{"compound": "InSiCN", "space_group": "No. 156", "method": "r2SCAN", "lowest optical-branch frequency at the BZ center (negative for an imaginary mode) [cm-1]": 164.3, "direction-averaged CLTE at 300 K [10⁻⁶/K]": 3.397, "α⊥c(300 K) [10⁻⁶/K]": 3.841, "αc at 300 K [10⁻⁶/K]": 2.508, "Grüneisen parameter at 300 K": 0.816, "CP(T = 300 K) [J/(mol K)]": 66.36}
{"compound": "Ru-Cu-Al compound RuCuAl2", "space_group": "No. 225", "method": "PBEsol", "lowest optical-branch frequency at the BZ center (negative for an imaginary mode) [cm-1]": 156.6, "direction-averaged CLTE at 300 K [10⁻⁶/K]": 11.19, "Grüneisen parameter at 300 K": 2.029, "CP(T = 300 K) [J/(mol K)]": 93.16, "entropy (298.15 K) [J/(mol K)]": 113.32}
{"compound": "indium gallium aluminum antimonide In2Ga2AlSb5", "space_group": "No. 119", "method": "PET-OMAD-S (machine-learned potential)", "lowest optical-branch frequency at the BZ center (negative for an imaginary mode) [cm-1]": 36.67, "direction-averaged CLTE at 300 K [10⁻⁶/K]": 1.799, "Grüneisen parameter at 300 K": 0.188, "CP(T = 300 K) [J/(mol K)]": 238.0, "entropy (298.15 K) [J/(mol K)]": 411.5}
{"compound": "Cu-Al compound Cu2Al3", "space_group": "No. 164", "method": "PBEsol", "lowest optical-branch frequency at the BZ center (negative for an imaginary mode) [cm-1]": 124.2, "direction-averaged CLTE at 300 K [10⁻⁶/K]": 14.72, "α⊥c(300 K) [10⁻⁶/K]": 16.30, "αc at 300 K [10⁻⁶/K]": 11.55, "Grüneisen parameter at 300 K": 1.894, "CP(T = 300 K) [J/(mol K)]": 116.70}
{"compound": "In4As3Bi", "space_group": "No. 215", "method": "PET-OMAD-S (machine-learned potential)", "lowest optical-branch frequency at the BZ center (negative for an imaginary mode) [cm-1]": 34.41, "direction-averaged CLTE at 300 K [10⁻⁶/K]": 6.989, "Grüneisen parameter at 300 K": 0.748, "CP(T = 300 K) [J/(mol K)]": 192.96, "entropy (298.15 K) [J/(mol K)]": 340.40}
{"compound": "Al2PBi", "space_group": "No. 122", "method": "PET-OMAD-S (machine-learned potential)", "lowest optical-branch frequency at the BZ center (negative for an imaginary mode) [cm-1]": 50.16, "direction-averaged CLTE at 300 K [10⁻⁶/K]": 3.482, "Grüneisen parameter at 300 K": 0.421, "CP(T = 300 K) [J/(mol K)]": 88.72, "entropy (298.15 K) [J/(mol K)]": 124.68}
{"compound": "tin hafnium oxide SnHfO3", "space_group": "No. 11", "method": "PBEsol", "lowest optical-branch frequency at the BZ center (negative for an imaginary mode) [cm-1]": 72.40, "mean high-frequency relative permittivity": 6.343, "direction-averaged CLTE at 300 K [10⁻⁶/K]": 8.061, "Grüneisen parameter at 300 K": 0.948, "CP(T = 300 K) [J/(mol K)]": 100.85, "entropy (298.15 K) [J/(mol K)]": 112.85}
{"compound": "Zr-Ru-Rh compound Zr2RuRh", "space_group": "No. 225", "method": "PET-OMAD-S (machine-learned potential)", "lowest optical-branch frequency at the BZ center (negative for an imaginary mode) [cm-1]": 139.1, "direction-averaged CLTE at 300 K [10⁻⁶/K]": 9.026, "Grüneisen parameter at 300 K": 2.040, "CP(T = 300 K) [J/(mol K)]": 97.08, "entropy (298.15 K) [J/(mol K)]": 143.68}